Formula  Symmetry  Functional  Result
C4H11NO2Te  Pmn2_1, orthorhombic  rVV10  volume 9.2 Å³/atom
Ba3Ce2ThBi6  C2/m, monoclinic  r2SCAN+rVV10  energy of formation -1.04 eV/atom